Calculated properties

Within r²SCAN, cubic N4 Nb3 Ti1 (Pm$\bar{3}$m) is found to have an atomic volume of 10.5 A^3/atom.